Computed values

AuZn(110)/PdCu₃(110) stack by r2SCAN+rVV10 -> ideal work of separation (W_sep) 3.07 J/m², closest atomic contact across the interface 2.49 Å, ΔΦ (AuZn relative to PdCu₃) 0.494 eV
SnO₂(110)/Sn₂S₃(001) stack by r2SCAN+rVV10 -> ideal work of separation (W_sep) 0.47 J/m², closest atomic contact across the interface 2.18 Å, interface dipole potential step ΔV 0.86 eV
MgBr₂(0001)/Na₄OI₂(001) stack by r2SCAN+rVV10 -> ideal work of separation (W_sep) 0.15 J/m², closest atomic contact across the interface 3.89 Å, interface dipole potential step ΔV -0.07 eV
Pt(111)/V(111) stack by r2SCAN+rVV10 -> ideal work of separation (W_sep) 5.79 J/m², closest atomic contact across the interface 2.46 Å, ΔΦ (Pt relative to V) 1.97 eV
YSi(111)/SiGe(110) stack by r2SCAN+rVV10 (remark: this method failed a lab check: work of separation) -> ideal work of separation (W_sep) 2.21 J/m²
FeNi₃(100)/Fe₂B(001) stack by r2SCAN+rVV10 -> ideal work of separation (W_sep) 5.35 J/m², closest atomic contact across the interface 2.14 Å, ΔΦ (FeNi₃ relative to Fe₂B) -0.698 eV
In(101)/CoSn₂(101) stack, coincidence cell 3 by r2SCAN+rVV10 -> ideal work of separation (W_sep) 1.17 J/m², closest atomic contact across the interface 2.55 Å, ΔΦ (In relative to CoSn₂) -0.512 eV
Th₂N₂Te(101)/MoO₃(100) stack, coincidence cell 2 by r2SCAN+rVV10 -> ideal work of separation (W_sep) 0.834 J/m², closest atomic contact across the interface 2.40 Å, interface dipole potential step ΔV -3.02 eV
rhombohedral LaAlO₃(11-20)/InAs(110) stack by r2SCAN+rVV10 -> ideal work of separation (W_sep) 0.778 J/m², closest atomic contact across the interface 2.17 Å, interface dipole potential step ΔV -0.448 eV
As₂Te₃(001)/AlP(100) stack by r2SCAN+rVV10 -> ideal work of separation (W_sep) 1.12 J/m², closest atomic contact across the interface 2.37 Å, interface dipole potential step ΔV -0.184 eV
AgScO₂(0001)/6H SiC(0001)B stack by r2SCAN+rVV10 -> ideal work of separation (W_sep) 2.91 J/m², closest atomic contact across the interface 1.68 Å, interface dipole potential step ΔV -3.15 eV
Fm-3m PbF2(110) on Cmc21 BaZnF4(010) by r2SCAN+rVV10 -> ideal work of separation (W_sep) 0.784 J/m², closest atomic contact across the interface 2.47 Å, interface dipole potential step ΔV -0.547 eV
cubic NbN(100)/SiC(110) (F-43m) stack, coincidence cell 2 by r2SCAN+rVV10 (remark: this method failed a lab check: work of separation) -> ideal work of separation (W_sep) 2.48 J/m²
LaAlO₃(10−10) covered by Fe(110) by r2SCAN+rVV10 (remark: this method failed a lab check: a work of adhesion's change between two substrates) -> separation work 1.16 J/m², work of adhesion (capped at twice the metal surface energy) 1.16 J/m², Young–Dupré contact angle 126 deg
P21/c MoO2(100) on P63/mmc LiNbO2(0001) by r2SCAN+rVV10 (remark: this method failed a lab check: work of separation) -> ideal work of separation (W_sep) 1.28 J/m²
AlF₃(01-12)/rhombohedral Al₂O₃(01-12) stack by r2SCAN+rVV10 -> ideal work of separation (W_sep) 1.53 J/m², closest atomic contact across the interface 1.72 Å, interface dipole potential step ΔV 3.14 eV
RuGa₂(001)/BaCl₂(001) stack by r2SCAN+rVV10 -> ideal work of separation (W_sep) 0.631 J/m², closest atomic contact across the interface 2.61 Å, interface dipole potential step ΔV 0.926 eV
CaF₂(111)/GaP(111)A stack, coincidence cell 3 by r2SCAN+rVV10 -> ideal work of separation (W_sep) 0.711 J/m², closest atomic contact across the interface 2.14 Å, interface dipole potential step ΔV -0.966 eV
Fe(100)/CdTe(100) stack by r2SCAN+rVV10 (remark: this method failed a lab check: work of separation) -> ideal work of separation (W_sep) 1.72 J/m²
BaTiF₆(11-20)/AlGaAs₂(100) [zincblende (110)] stack by r2SCAN+rVV10 -> ideal work of separation (W_sep) 0.25 J/m², closest atomic contact across the interface 1.83 Å, interface dipole potential step ΔV -0.69 eV
LiPd(0001)/CoGe(100) stack by r2SCAN+rVV10 -> ideal work of separation (W_sep) 2.76 J/m², closest atomic contact across the interface 2.47 Å, ΔΦ (LiPd relative to CoGe) 0.53 eV
K₃As(10-10)/InSe(0001) (P-6m2) stack by r2SCAN+rVV10 -> ideal work of separation (W_sep) 0.31 J/m², closest atomic contact across the interface 3.24 Å
Pnma NiSi(111) on Fm-3m TiN(100) by r2SCAN+rVV10 -> ideal work of separation (W_sep) 2.17 J/m², closest atomic contact across the interface 1.85 Å, ΔΦ (NiSi relative to TiN) 1.67 eV
Bi₃Se₄(0001)/Nb₂AlC(0001) stack by r2SCAN+rVV10 -> ideal work of separation (W_sep) 1.97 J/m², closest atomic contact across the interface 2.36 Å, ΔΦ (Bi₃Se₄ relative to Nb₂AlC) 0.25 eV